Simulation summary

When an As vacancy defect (VAs) in calcium gallium arsenide (Ca5Ga2As6) (Pbam) (Wyckoff site 4h, x = 0.02, y = 0.41, z = 0.5) is calculated with HSE06 hybrid DFT, the charge-state transition level (0/+1) referenced to the VBM is 0.46 eV, the charge-state transition level (0/+1) under the CBM is 0.24 eV, the charge-state transition level (-1/0) referenced to the VBM is 0.46 eV and the charge-state transition level (-1/0) under the CBM is 0.24 eV.